DFT results

tetragonal MgVRh [P4/nmm] by r2SCAN → elastic constant (C11) 262 GPa, elastic constant (C12) 56.9 GPa, elastic constant (C13) 73.0 GPa, elastic constant (C33) 85.0 GPa, elastic constant (C44) 75.2 GPa, elastic constant (C66) 65.5 GPa
SrTi3O7 [P21/m] by PBEsol → volume 12 Å³/atom
monoclinic ScV5C5 [P2/m] by r2SCAN → density 5.29 g/cm³, energy above competing phases 37 meV/atom, cohesive energy 6.57 eV/atom, states at Fermi level 0.38 per eV per atom
F-43m ZnSe(100) on P-4m2 AlInP2(001) [zincblende (100)], fit 4 by r2SCAN+rVV10 → shortest distance across 2.32 Å